trigonal NdErO2(CN2) [P3m1] / HSE06 hybrid DFT (remark: 4f levels left out) / calculated band-gap energy: 5.09 eV
hexagonal FePdS2 [P-6m2], under 4 GPa / HSE06 hybrid DFT / calculated band-gap energy: 0.00 eV